DFT results

Al2NiCa (space group Cmcm)
functional: r2SCAN meta-GGA
Vzz(Ca): -2.84 ×10²¹ V/m²
Ca-site field-gradient asymmetry parameter: 0.86
absolute value of eQV_zz/h at the calcium nucleus: 2.80 MHz
highest NQR transition frequency for Ca: 0.552 MHz
Vzz(Ni): 2.20 ×10²¹ V/m²
Ni-site field-gradient asymmetry parameter: 0.76

GaInZnSeS3 (space group P1)
functional: r2SCAN meta-GGA
Vzz(Zn): 0.79 ×10²¹ V/m²
Zn-site field-gradient asymmetry parameter: 0.23
absolute value of eQV_zz/h at the zinc nucleus: 2.33 MHz
highest NQR transition frequency for Zn: 0.690 MHz
Vzz(In): -1.58 ×10²¹ V/m²
In-site field-gradient asymmetry parameter: 0.86